Calculated properties

BSe (R-3m) was studied in rev-vdW-DF2, where its cell volume V (hexagonal axes, Z = 6) equals 195.4 Å³.
Within r2SCAN+rVV10, TiWS2Te2 (P-6m2) is found to have a cell volume of 133.9 Å³, a number of atoms in the cell of 6 and a volume per atom of 22.31 Å³.
V2Rh2Pd (Cmcm) was studied in DFT (PBE), where its conventional cell volume equals 282.6 Å³ and its number of formula units Z equals 4.
TaNb (Cmmm) was studied in DFT (PBEsol), where its cell volume equals 70.47 Å³, its number of formula units Z equals 2 and its volume per atom equals 17.62 Å³.